First-principles data

DFT (PBEsol) run on Cs2Te5 in C2/m, on the lattice of Rb2Te5 finished: calculated Eg^dir = 0.612 eV
DFT (PBEsol) run on NbRh2Al in Fm-3m finished: ΔEf = -0.63 eV per atom
SevenNet-0 (machine-learned potential) run on CsAu2RhCl6 in R-3, at 6 GPa finished: lowest ω_opt(Γ) (< 0 if imaginary) = -28.88 cm⁻¹
DFT (r2SCAN) run on LaNiRhIn2 in P4/nmm finished: spectral width of the hyperbolic regime = 0.00 eV, interband ε2 averaged over 800–2500 nm = 39
DFT (r2SCAN) run on BaAu3 in Pmmm finished: spectral width of the hyperbolic regime = 0.00 eV, interband ε2 averaged over 800–2500 nm = 6.6
DFT (r2SCAN) run on Ca3Ga2P4 in C2/c finished: density = 3.18 g/cc, energy above the convex hull of competing phases = -3 meV atom⁻¹, cohesive energy (E_coh) = 3.88 eV per atom [lab value: density = 3.174 g/cm³ (monoclinic, single crystal, 200 K, X-ray density)]
DFT (r2SCAN) run on Ni9PtGe2 in P4/mmm finished: product of resistivity and electron mean free path along the least favourable axis = 15.5 ×10⁻¹⁶ Ω m², current spin polarisation P = 36 %
rMS-RPBEl run on stannite-type Cu2CoSiS4 (remark: not the ground state; doubtful: it includes the strain energy of another functional's geometry) finished: ΔEf = -0.34 eV per atom
MS2 run on CdSe in Fm-3m, +2.4% biaxial strain in the (110) plane, other dimensions held finished: calculated E_gap = 0.00 eV [lab value: unstrained CdSe (hexagonal, P63mc): band gap = 1.8 eV]
DFT (r2SCAN) run on NaMoW2Se3 in P21/m finished: density = 7.961 g/cc, average nearest-neighbor distance ⟨dNN⟩ = 2.728 Å, lattice parameter along the a axis = 8.794 Å, unit-cell edge length b = 4.478 Å, c-axis length = 8.834 Å, angle between the a and c axes of the conventional cell = 119.8 degrees
DFT (r2SCAN) run on LiSmGe in P-62m finished: percentage of solar radiation absorbed by an opaque slab = 52 %, visible light transmittance of a 10 nm film = 20 %, spectral width of the hyperbolic regime = 0.00 eV, interband ε2 averaged over 800–2500 nm = 13
r2SCAN with HSE06 band edges run on CaAl2O4 in P2_1/m, missing O atom, site 2e at 0.64 0.25 0.07, in the growth that favours it most (remark: further charges may be stable) finished: ΔHf (EF = E_VBM + Eg/2) = 0.84 eV
DFT (r2SCAN) run on ordered Cd0.75Zn0.25Te in P-43m (remark: signs depend on the cell's orientation) finished: SHG coefficient d14 = 64.6 pm/V
r2SCAN+U run on CrVMoO7 in P-1 finished: modulus of rigidity (G) = 30.4 GPa, Young's modulus E = 81.6 GPa, Poisson ratio (ν) = 0.34, density = 3.70 g/cc, incompressibility K = 80.0 GPa, universal anisotropy = 1.7
HSE06 + SOC run on InP/In0.1875Al0.8125As0.875P0.125 heterojunction, coherently strained to (001)-oriented InP finished: ΔEv (InP relative to In0.1875Al0.8125As0.875P0.125) = -0.105 eV, calculated band gap of InP = 1.384 eV, calculated band gap of In0.1875Al0.8125As0.875P0.125 = 1.668 eV
DFT (PBEsol) run on CsCdGaP2 in C2/m finished: volume per atom = 27.6 Å³/atom